HSE06+SOC predicts that Ag2GeTe3 (space group Cc) has a S (undoped, 300 K) of -311 uV/K, a S (undoped, 600 K) of -161 uV/K and a S (undoped, 900 K) of -80 uV/K.

r2SCAN meta-GGA predicts that a neutral vacancy on the Nb sublattice (V_Nb) in D022 Al3Nb (Nb-rich limit) has a formation energy of the unrelaxed defect of 3.02 eV and a change in total magnetic moment of 0.0 Bohr magnetons.

r2SCAN meta-GGA predicts that ErFMoO4 (space group P2_1/c, No. 14) has a hole mass m_h at 20 degrees from [101] of 2.1 m_0, a b-axis hole mass m_h,b of 2.7 m_0 and a hole mass m_h at 5 degrees from [10−1] of 22 m_0.

r2SCAN meta-GGA predicts that AuSiSr2 (space group Amm2, No. 38) has a ratio of absorption cross-section to particle volume for a small sphere suspended in water at wavelengths of 400 to 700 nm of 20 μm²/μm³ and a ratio of absorption cross-section to particle volume for a small sphere suspended in water at wavelengths of 700 to 1350 nm of 7.0 μm²/μm³.

r2SCAN meta-GGA gives Bi2O5S (space group P1, No. 1) (remark: signs depend on the cell's orientation) a piezoelectric coefficient d11 of -21.2 pC/N, a piezoelectric coefficient d12 of -5.4 pC/N, a piezoelectric coefficient d13 of 3.2 pC/N, a piezoelectric coefficient d14 of -5.8 pC/N, a piezoelectric coefficient d15 of 4.1 pC/N and a piezoelectric coefficient d16 of 51.7 pC/N.

r2SCAN meta-GGA predicts that FMnP (space group P-1, No. 2) (temperature: 300 K) has a phonon thermal conductivity in the a direction inside one 100 nm grain of 4.2 W/mK, a κ_L along b in a single 100 nm grain of 2.6 W/mK and a c-axis κ_ph within one 100 nm crystallite of 3.0 W/mK.

HSE06, as a correction to r²SCAN+rVV10 predicts that a (010)-oriented wurtz-stannite CdGeLi2S4 surface has a surface HSE06-calculated ionization energy (IE) of 6.68 eV and a surface electron affinity χ calculated with HSE06 of 3.18 eV.

r2SCAN meta-GGA gives AlBaOSr2 (space group P4/mmm, No. 123) a cell volume per atom of 29.3 A^3/atom.

HSE06 hybrid DFT predicts that a pair made of H in an interstitial position and Ge replacing Y (H_i–Ge_Y) in cubic O3Y2 (remark: some electrons of Ge_Y–H_i(-4) may be the host's own) has a transition level ε(−2/−4) measured from the VBM of 5.50 eV and a transition level ε(−2/−4) measured down from the CBM of 0.16 eV.

HSE06 hybrid DFT predicts that a pair made of Mg replacing Si and B replacing Si (Mg_Si–B_Si) in α-quartz O2Si has a pair binding energy ((B_Si-Mg_Si)′′ from B_Si′ + Mg_Si′, positive means attraction) of 0.32 eV.

r2SCAN meta-GGA gives Sc2Pt2GeSi3 (space group Cm) a per-atom electron population of the occupied Ge(4p) states of 2.9, a mean energy of the filled germanium 4p states measured from the Fermi level of -4.05 eV, a per-atom electron population of the occupied Si(3p) states of 2.9 and a mean energy of the filled silicon 3p states measured from the Fermi level of -4.41 eV.

r²SCAN+rVV10 gives Bi2PtSe (space group R-3m, No. 166) a per-atom electron population of the occupied Pt(5d) states of 9.1, a mean energy of the filled platinum 5d states measured from the Fermi level of -3.35 eV, a per-atom electron population of the occupied Bi(6s) states of 1.9, a mean energy of the filled bismuth 6s states measured from the Fermi level of -10.90 eV, a per-atom electron population of the occupied Bi(6p) states of 2.8 and a mean energy of the filled bismuth 6p states measured from the Fermi level of -3.64 eV.

r²SCAN+U predicts that CsMo2O13P3 (space group P2_1, No. 4) has an energy above the convex hull of 0.0 meV atom⁻¹ and a ρ of 3.47 g/cm³.

HSE06 hybrid DFT gives PtTe3Y4 (space group Cmmm, No. 65) a computed band gap E_g of 0.00 eV.

r2SCAN meta-GGA predicts that Hf on GaN(0001) has an interface energy of -2.72 J/m2.

r2SCAN meta-GGA predicts that Ir2NiZn3 (space group Cmmm, No. 65) has a computed E_g (with SOC) of 0.00 eV.